First-principles data

CrPt4Ga2(001) surface [Pnma] / r2SCAN meta-GGA (remark: on (001), O next to Ga, H to Pt) / r2SCAN activation energy for dissociation of adsorbed H2O: 0.70 eV / dissociative adsorption barrier of gas-phase H2O (r2SCAN): 0.27 eV / transition-state energy ETS for dissociative adsorption of H2O (r²SCAN): 0.27 eV